DFT results

tetragonal CsMgAgTe2 (I-4m2) by GGA-PBEsol -> volume of the conventional unit cell (10 atoms) 321.6 Å³
rhombohedral Ti6NbMo (R-3m) by r²SCAN -> volume of the unit cell (hexagonal axes) 408.5 Å³, number of atoms in the cell 24, volume per atom 17.02 Å³
Be2ZnSe2Te (I-4m2) by SevenNet-0 (machine-learned potential) -> unit cell volume 254.4 Å³, number of formula units Z 2
WC-type niobium(III) nitride by r²SCAN -> volume of the conventional unit cell 21.72 Å³, number of atoms in the cell 2
Al7P4Sb2As (P1) by BEEF-vdW -> volume of the conventional unit cell 330.8 Å³, number of atoms in the cell 14
cubic AuSn2 (Fm-3m) by HISS -> unit cell volume (12 atoms) 301.5 Å³
monoclinic SnGe3Se2Te2 (Pm) by r²SCAN+rVV10 -> unit cell volume 215.8 Å³, number of atoms in the cell 8
monoclinic Ga2SbAs (Cm) by GGA-PBEsol -> unit cell volume 408.2 Å³, number of formula units Z 4
monoclinic ordered Hf0.5Zr0.5S2 (C2/m) by PET-MAD-S 1.6+D3(BJ) (machine-learned potential) -> conventional cell volume 270.8 Å³, number of atoms in the cell 12
orthorhombic Ca2MgP2 (Cmc21) by r²SCAN+rVV10 -> volume of the unit cell (Z = 4) 466.6 Å³
cubic LiOsCa2O6 (Fm-3m) by GGA-PBE -> unit cell volume (Z = 4) 462.3 Å³, volume per atom 11.56 Å³
rhombohedral Mg2SSe (R3m) by GGA-PBE -> volume of the unit cell (hexagonal axes) 299.0 Å³, number of formula units Z 3
cubic Mg2AuCu (Fm-3m) by GGA-PBEsol -> unit cell volume 258.9 Å³, number of atoms in the cell 16, volume per atom 16.18 Å³
tetragonal Y2Mn3CoSn4 (P-4m2) by r²SCAN -> unit cell volume (Z = 1) 216.9 Å³, volume per atom 21.69 Å³
RbPF6 (C2/m) by GGA-PBEsol -> volume of the unit cell 257.9 Å³, number of formula units Z 2
InGa2B2As5 (I-4m2) by GGA-PBEsol -> conventional cell volume (20 atoms) 393.6 Å³, volume per atom 19.68 Å³